Calculated properties

r2SCAN meta-GGA run on Cu1 Pt5 Ti6 (C2/m) finished: Ti spin moment magnitude (with SOC) = 0.59 μB
r2SCAN meta-GGA run on C1 Np1 O5 Rb1 (Pmn21) finished: Np spin moment magnitude (with SOC) = 1.50 μB, total ms (with SOC) = 1.93 μB per formula unit
r2SCAN meta-GGA run on Ir1 Na1 O6 Rb3 (R-3c) finished: Ir spin moment magnitude (with SOC) = 0.27 μB
r2SCAN meta-GGA run on Gd1 O9 Ta3 (P21/m) finished: Gd spin moment magnitude (with SOC) = 6.86 μB
r²SCAN+rVV10 run on Cs1 Ir1 K2 O2 (Pnnm) finished: Ir spin moment magnitude (with SOC) = 0.82 μB, O spin moment magnitude (with SOC) = 0.27 μB
r2SCAN meta-GGA run on Yb5Fe4Al17Si6 (P4/mmm) finished: Fe spin moment magnitude (with SOC) = 0.62 μB
r²SCAN+U run on Ni2 O6 Pb1 Tl2 (C2/m) finished: Ni spin moment magnitude (with SOC) = 1.62 μB, total ms (with SOC) = 2.72 μB per formula unit
r²SCAN+rVV10 run on H1 I1 Se1 U1 (R3m) finished: U spin moment magnitude (with SOC) = 1.58 μB, total ms (with SOC) = 1.89 μB per formula unit
r²SCAN+rVV10 run on CuRe2O8 (P-1) finished: Cu spin moment magnitude (with SOC) = 0.71 μB, total ms (with SOC) = 1.00 μB per formula unit
r²SCAN+U run on Br9 Cs3 Pu2 (P-3m1) finished: Pu spin moment magnitude (with SOC) = 4.59 μB
r²SCAN+U run on B5 Co1 O10 Yb1 (P21/c) finished: Yb spin moment magnitude (with SOC) = 0.85 μB, Co spin moment magnitude (with SOC) = 2.61 μB
r2SCAN meta-GGA run on Co1 Fe1 Ir3 (R3m) finished: Fe spin moment magnitude (with SOC) = 3.02 μB, Co spin moment magnitude (with SOC) = 2.02 μB, total ms (with SOC) = 0.90 μB per formula unit
r²SCAN+U run on Bi6 F2 Fe1 O14 P2 (C2/c) finished: Fe spin moment magnitude (with SOC) = 3.33 μB
r²SCAN+rVV10 run on Cs2 Np2 S5 (Cmce) finished: Np spin moment magnitude (with SOC) = 2.79 μB, total ms (with SOC) = 5.74 μB per formula unit
r²SCAN+U run on Cs2NpO2Br4 (C2/m) finished: Np spin moment magnitude (with SOC) = 0.76 μB, total ms (with SOC) = 0.93 μB per formula unit
r2SCAN meta-GGA run on Na3Pb2NpS6 (C2/m) finished: Np spin moment magnitude (with SOC) = 2.22 μB
r2SCAN meta-GGA run on Cu1 Mn1 S3 Tl1 (P21/m) finished: Mn spin moment magnitude (with SOC) = 3.31 μB, total ms (with SOC) = 3.13 μB per formula unit
r²SCAN+rVV10 run on Br8 K2 Np1 Pu1 (P-1) finished: Np spin moment magnitude (with SOC) = 3.60 μB, Pu spin moment magnitude (with SOC) = 4.63 μB, total ms (with SOC) = 8.74 μB per formula unit
r²SCAN+U run on Cu3 F12 Hg1 Rb4 (Im-3m) finished: Cu spin moment magnitude (with SOC) = 0.81 μB, total ms (with SOC) = 1.00 μB per formula unit
r2SCAN meta-GGA run on ScHf4TaGe4 (P4/m) finished: Sc spin moment magnitude (with SOC) = 0.12 μB, total ms (with SOC) = 0.56 μB per formula unit
r2SCAN meta-GGA run on Yb(CH3ON)2(HCO2)3 (C2) finished: Yb spin moment magnitude (with SOC) = 0.86 μB, total ms (with SOC) = 0.91 μB per formula unit
r²SCAN+rVV10 run on Hg1 Ni1 Pa1 Se3 (P-1) finished: Ni spin moment magnitude (with SOC) = 0.74 μB
r²SCAN+U+rVV10 run on Cl9 Cr2 Rb1 Tl3 (P-3m1) finished: Cr spin moment magnitude (with SOC) = 3.08 μB, total ms (with SOC) = 7.00 μB per formula unit
r2SCAN meta-GGA run on Ac1 Al1 O6 Os1 (P312) finished: Os spin moment magnitude (with SOC) = 0.82 μB
r²SCAN+rVV10 run on Tl3InPu2Te6 (C2/m) finished: Pu spin moment magnitude (with SOC) = 4.79 μB
r2SCAN meta-GGA run on O6 Ta1 V2 (P42/mnm) finished: V spin moment magnitude (with SOC) = 1.20 μB, total ms (with SOC) = 3.00 μB per formula unit
r²SCAN+U+rVV10 run on Br6 Ga2 I2 Mn1 (C2/m) finished: Mn spin moment magnitude (with SOC) = 4.55 μB
r²SCAN+U+rVV10 run on Cl8 Ge2 Mn1 Tl1 (P-1) finished: Mn spin moment magnitude (with SOC) = 3.74 μB
r2SCAN meta-GGA run on Co1 Hf2 Ir1 (P4/mmm) finished: Co spin moment magnitude (with SOC) = 1.67 μB, Ir spin moment magnitude (with SOC) = 0.16 μB, total ms (with SOC) = 1.61 μB per formula unit
r²SCAN+U run on RbTl2V3F12 (R-3m) finished: V spin moment magnitude (with SOC) = 1.51 μB, total ms (with SOC) = 6.00 μB per formula unit
r²SCAN+rVV10 run on Fe1 Se2 Tl1 (C2/m) finished: Fe spin moment magnitude (with SOC) = 3.24 μB
r²SCAN+rVV10 run on SrScBi (I4/mmm) finished: Sc spin moment magnitude (with SOC) = 0.58 μB, total ms (with SOC) = 0.88 μB per formula unit